Calculated properties

Task: estimate the GGA-PBEsol result for cubic ordered Rb₀.₇₅Na₀.₂₅Br (space group Pm-3m).
Answer: E_form -1.77 eV per atom